DFT results

compound & space group & method & computed E$_{gap}$ [eV] \\
\hline
PbBrF & P4/nmm & HSE06 & 3.50 \\